Calculated properties

* In₂AlPAs₂ [Pm, no. 6]: r2SCAN+rVV10 (remark: doubtful: it includes the strain energy of another functional's geometry) formation energy -0.42 eV per atom
* Na₂NiInF₇ (sodium nickel indium fluoride) [Pnma, no. 62]: r2SCAN+U maximum spin moment within an atomic sphere 1.74 μB, mean spin splitting ⟨ΔE_s⟩ of the filled bands (topmost 1 eV) 0.005 eV, avg. spin splitting (CBM to CBM + 1 eV) 0.019 eV, energy of the lowest competing magnetic order relative to the lowest altermagnetic order 0.2 meV per magnetic atom
* C₁₂H₁₁BrN₂O [P-1, no. 2]: HSE06 calculated smallest direct gap 3.04 eV, calculated band-gap energy (incl. SOC) 2.92 eV
* SrMgSbF(102) [P4/nmm, no. 129], MgF termination above Sb: r2SCAN surface energy σ 0.48 J/m2
* cubic BAs: PET-MAD-S 1.6 (machine-learned potential) average κ_L at 300 K 1250 W/mK, directionally averaged lattice thermal conductivity at 300 K without isotope scattering 1433 W/mK; vs lab value: thermal conductivity 1300 W/(m K) (zincblende, single crystal, 298 K, nearly defect-free)
* Sc₄BiSbSe₂ [P2/m, no. 10]: r2SCAN second-order elastic constant C44 61.4 GPa, second-order elastic constant C55 60.7 GPa, second-order elastic constant C66 45.4 GPa, second-order elastic constant C15 -17.1 GPa, second-order elastic constant C25 17.6 GPa, second-order elastic constant C35 0.3 GPa
* Rh4ZnGe2 [P4/mmm]: PBEsol minimum optical phonon frequency ω_min at the Γ point (imaginary modes negative) 118.4 1/cm, ρ_ab (phonon-limited, 300 K) 5.097 μΩ-cm, 300 K lattice-scattering resistivity along c 5.123 μΩ-cm, λ_ep 0.162, electronic mean free path ℓ at 300 K 22.78 nm
* BaCaAuN (barium calcium gold nitride) [Cmcm, no. 63]: r2SCAN bulk modulus B 49 GPa
* YCu₃P (yttrium copper phosphide) [P4mm, no. 99]: PBEsol+SOC DOS within ~0.2 eV of E_F 0.383 states/eV per atom
* Sr2Cu2Zn [Immm]: r2SCAN ω_p (E ∥ a) 5.1 eV, plasma frequency along the b axis 3.9 eV, plasma energy along the c axis 3.0 eV
* magnesium bromide (0001) covered by sodium fluoride (100): r2SCAN+rVV10 with HSE06 band edges ΔE_v (NaF relative to MgBr₂) -0.71 eV, ΔE_c (NaF relative to MgBr₂) 2.67 eV
* KNa3Li4(O2)4 [P-3m1]: r2SCAN calculated density 2.57 g/cm^3, atomization energy per atom 3.44 eV per atom
* ordered Hf₀.₅Zr₀.₅SeTe [P-3m1, no. 164], m/n superlattice, m = 2, n = 2: BEEF-vdW mean atomic volume 30.2 A^3/atom
* Se₂S [P1, no. 1]: r2SCAN+rVV10 bulk modulus B 15 GPa
* RbFeO₆I [P312, no. 149], at 5 GPa: HSE06+BSE electron–hole binding energy of the lowest direct excitonic state 2.250 eV, lowest optically allowed excitonic transition energy 2.417 eV
* In₃ScO₆ (indium scandium oxide) [R-3, no. 148], constrained to the Y₃ScO₆ lattice: DSH calculated band-gap energy 3.72 eV
* ordered Hf₀.₅Zr₀.₅Pd₂Zn [P4/mmm, no. 123]: r2SCAN (remark: metallic, and in good metals electrons carry most of the heat) bulk-to-shear modulus ratio 5.66, longitudinal wave velocity 4.32 km/s, S-wave velocity V_S 1.63 km/s, average sound velocity 1.85 km/s, Debye temperature θ_D 218 K, κ_min 0.66 W/mK
* InAlS₃ (indium aluminum sulfide) [Cmc2₁, no. 36], p-type transport: r2SCAN with spin–orbit coupling thermoelectric power at 900 K and a carrier density of 1e+18 cm⁻³ 811 μV K⁻¹, thermoelectric power at 900 K and a carrier density of 1e+19 cm⁻³ 612 μV K⁻¹, thermoelectric power at 900 K and a carrier density of 1e+20 cm⁻³ 415 μV K⁻¹, thermoelectric power at 900 K and a carrier density of 1e+21 cm⁻³ 222 μV K⁻¹
* NaBa₃TaO₆ (sodium barium tantalum oxide) [R-3c, no. 167]: r2SCAN m_e* 1.00 mₑ
* Cu₃MgTe₄ (copper magnesium telluride) [P-43m, no. 215]: r2SCAN formation energy -0.23 eV per atom
* K₂MnHf₃S₈ (potassium manganese hafnium sulfide) [R3m, no. 160]: r2SCAN+rVV10 E_hull 18 meV atom⁻¹, atomization energy per atom 5.25 eV per atom, calculated density 4.19 g/cm^3, SOC-corrected formation energy -1.682 eV per atom
* Mo3O8 [P21/m]: r2SCAN+U magnetization M 0.00 μB/atom
* Cd₂ZnTe₂Se [Cmc2₁, no. 36], point defect Li_Cd, at the chemical potential limit most favorable to the defect: r2SCAN+rVV10 with HSE06 band edges E_f(q = 0, E_F = E_VBM) 0.96 eV, E_f(q = -1, E_F = E_VBM) 1.02 eV
* LaHBrI [P-3m1, no. 164]: rev-vdW-DF2 bulk modulus B 24 GPa
* Sr2FeSbO6 [C2/m]: r2SCAN+U effective hole mass m_h along the reciprocal axis a* 0.63 mₑ, m_h* along c 1.3 mₑ, hole effective mass along the b axis 1.3 mₑ
* K3BP2 [C2/c]: r2SCAN formation energy -0.55 eV per atom
* Br₂ICl [C2/m, no. 12], ε_biax = -3% in the (001) plane: HSE06+D3 minimum optical phonon frequency ω_min at the Γ point (imaginary modes negative) -70.72 1/cm
* La-Zr-Sn compound LaZrSn [P4/nmm, no. 129]: r2SCAN DOS at the Fermi level (SOC included) 0.54 per eV per atom
* amorphous As16S84: r2SCAN+rVV10 (remark: a learned potential made the glass) mass density (ρ) 2.366 g/cm^3, E 9.439 GPa, average coordination number Z 2.160, average distance between bonded atoms 2.155 angstrom, formation energy per atom (E_form) 0.026 eV per atom
* La-Pd compound La₅Pd [Cmmm, no. 65]: r2SCAN L* value 86, color coordinate a* -2, b* 5, CIELAB chroma C* 5
* Ti₄Mn₂AlC₅ (titanium manganese aluminum carbide) [P6₃/mmc, no. 194], j: 0.55, double counting: fixed, bands: r2scan, kelvin: 600: r2SCAN+DMFT at 600 K with J = 0.55 eV and a fixed double counting, paramagnetic calculated paramagnetic-phase band gap from dynamical mean-field theory 0.0 eV, max. long-lived local moment m_z (DMFT, PM phase) 0.78 μB, largest single-axis instantaneous local moment from dynamical mean-field theory 1.96 μB
* RuTe₂ (ruthenium telluride) [Pa-3, no. 205], point defect F_Te, at the chemical potential limit most favorable to the defect: r2SCAN with HSE06 band edges formation energy with the Fermi level at midgap 1.67 eV